Q: What does HSE06 hybrid DFT give for Ga3AlP2Sb2 (C2) (under biaxial strain of -3% in the (100) plane)?
A: The calculated minimum direct band gap is 2.013 eV.

Q: What does GFN1-xTB (tight binding) give for NiTi3S6 (R-3) (remark: doubtful: it relaxed to a cell whose proportions differ from the given one's by over 8%)?
A: The calculated minimum direct band gap is 0.059 eV.

Task: estimate the DD-PBE0 result for In2Li2Se3Te (C2) (same cell size and shape as Li2Ga2Se3Te).
Answer: calculated minimum direct band gap 2.702 eV

Task: estimate the WC result for Sc2ZnGeN4 (I-4) (same cell size and shape as ZnSc2SnN4).
Answer: calculated minimum direct band gap 2.614 eV

Q: What does HSE06 hybrid DFT give for MgSrO2 (P3121)?
A: The calculated minimum direct band gap is 4.941 eV.

Q: What does HSE06 hybrid DFT give for BiLaO2Br2 (P4mm) (same cell size and shape as LaBiO2Cl2)?
A: The calculated minimum direct band gap is 3.425 eV.

In experiments on unstrained BeTe (zinc blende, F-43m), the smallest direct gap is 4.1 eV (300 K, optical reflection).
Task: estimate the DD-RSH-CAM result for B3 BeTe (-1% uniaxial deformation along [001]).
Answer: calculated minimum direct band gap 4.583 eV

Q: What does HSE06 hybrid DFT give for Al4ZnAs4S (R3m)?
A: The calculated minimum direct band gap is 2.343 eV.